At the r2SCAN+U and HSE06 level, brownmillerite-type Sr$_{2}$MnGaO$_{5}$ (remark: signs depend on the cell's orientation) shows a piezoelectric constant e$_{15}$ of 0.43 C/m², a piezoelectric constant e$_{24}$ of 0.05 C/m², a piezoelectric constant e$_{31}$ of 0.38 C/m², a piezoelectric constant e$_{32}$ of 0.03 C/m² and a piezoelectric constant e$_{33}$ of -0.59 C/m².
At the r2SCAN+U+rVV10 and HSE06 level, (NH4)2VOF4 (space group Pna21) (remark: signs depend on the cell's orientation) shows a piezoelectric constant e$_{15}$ of 0.11 C/m², a piezoelectric constant e$_{24}$ of 0.21 C/m², a piezoelectric constant e$_{31}$ of 0.08 C/m², a piezoelectric constant e$_{32}$ of 0.10 C/m² and a piezoelectric constant e$_{33}$ of 0.30 C/m².
According to r2SCAN meta-GGA, BaSr3Ge2 (space group Pmc21) (remark: signs depend on the cell's orientation) has a piezoelectric constant e$_{15}$ of 0.30 C/m², a piezoelectric constant e$_{24}$ of -0.07 C/m², a piezoelectric constant e$_{31}$ of 0.07 C/m², a piezoelectric constant e$_{32}$ of -0.20 C/m² and a piezoelectric constant e$_{33}$ of 0.23 C/m².
At the r2SCAN meta-GGA level, MgGe(SO4)3 (space group R3c) (remark: signs depend on the cell's orientation) shows a piezoelectric constant e$_{15}$ of -0.19 C/m², a piezoelectric constant e$_{22}$ of 0.09 C/m², a piezoelectric constant e$_{31}$ of -0.01 C/m² and a piezoelectric constant e$_{33}$ of 0.02 C/m².
According to r2SCAN meta-GGA, cubic PdSnS (space group No. 198) (remark: signs depend on the cell's orientation) has a piezoelectric constant e$_{14}$ of -0.06 C/m².
According to r2SCAN and HSE06, tetragonal SrCaCu$_{2}$F$_{8}$ (space group No. 82) (remark: signs depend on the cell's orientation) has a piezoelectric constant e$_{14}$ of 0.01 C/m², a piezoelectric constant e$_{15}$ of 0.00 C/m², a piezoelectric constant e$_{31}$ of 0.20 C/m² and a piezoelectric constant e$_{36}$ of -0.17 C/m².
At the r2SCAN meta-GGA level, orthorhombic KSr$_{4}$(BO$_{3}$)$_{3}$ (space group No. 40) (remark: signs depend on the cell's orientation) shows a piezoelectric constant e$_{15}$ of 0.03 C/m², a piezoelectric constant e$_{24}$ of -0.16 C/m², a piezoelectric constant e$_{31}$ of -0.08 C/m², a piezoelectric constant e$_{32}$ of 0.03 C/m² and a piezoelectric constant e$_{33}$ of 0.15 C/m².
At the r2SCAN meta-GGA level, Ag3(NO3)2(N3) (space group Cmc21) (remark: signs depend on the cell's orientation) shows a piezoelectric constant e$_{15}$ of 0.42 C/m², a piezoelectric constant e$_{24}$ of -0.23 C/m², a piezoelectric constant e$_{31}$ of 0.35 C/m², a piezoelectric constant e$_{32}$ of -0.23 C/m² and a piezoelectric constant e$_{33}$ of 0.12 C/m².
At the r2SCAN meta-GGA level, chalcopyrite AgAlSe2 (space group I-42d) (remark: signs depend on the cell's orientation) shows a piezoelectric constant e$_{14}$ of 0.28 C/m² and a piezoelectric constant e$_{36}$ of 0.07 C/m².
At the r2SCAN meta-GGA level, Zn3SeS2 (space group Cc) (remark: signs depend on the cell's orientation) shows a piezoelectric constant e$_{11}$ of 0.07 C/m², a piezoelectric constant e$_{12}$ of -0.07 C/m², a piezoelectric constant e$_{13}$ of 0.00 C/m², a piezoelectric constant e$_{15}$ of 0.04 C/m², a piezoelectric constant e$_{24}$ of 0.05 C/m² and a piezoelectric constant e$_{26}$ of -0.07 C/m².
At the r2SCAN+rVV10 and r2SCAN level, monoclinic MgZn$_{2}$Te$_{3}$ (space group No. 9) (remark: signs depend on the cell's orientation) shows a piezoelectric constant e$_{31}$ of 0.01 C/m², a piezoelectric constant e$_{32}$ of 0.01 C/m², a piezoelectric constant e$_{33}$ of -0.03 C/m² and a piezoelectric constant e$_{35}$ of 0.00 C/m².
According to r2SCAN+U and HSE06, low-temperature 2H-barium manganese trioxide (remark: signs depend on the cell's orientation) has a piezoelectric constant e$_{15}$ of -0.03 C/m², a piezoelectric constant e$_{31}$ of -0.42 C/m² and a piezoelectric constant e$_{33}$ of -1.54 C/m².
At the r2SCAN meta-GGA level, tetragonal Hg$_{2}$GeSiP$_{4}$ (space group No. 82) (remark: signs depend on the cell's orientation) shows a piezoelectric constant e$_{14}$ of 0.25 C/m², a piezoelectric constant e$_{15}$ of 0.01 C/m², a piezoelectric constant e$_{31}$ of -0.02 C/m² and a piezoelectric constant e$_{36}$ of -0.27 C/m².
According to r2SCAN+U and HSE06, trigonal CaInVF$_{6}$ (space group No. 149) (remark: signs depend on the cell's orientation) has a piezoelectric constant e$_{14}$ of 0.04 C/m² and a piezoelectric constant e$_{22}$ of -0.50 C/m².
According to r2SCAN and HSE06, hexagonal Gd$_{3}$MgAlS$_{7}$ (space group No. 173) (remark: signs depend on the cell's orientation) has a piezoelectric constant e$_{14}$ of 0.02 C/m², a piezoelectric constant e$_{15}$ of 0.06 C/m², a piezoelectric constant e$_{31}$ of -0.12 C/m² and a piezoelectric constant e$_{33}$ of -1.08 C/m².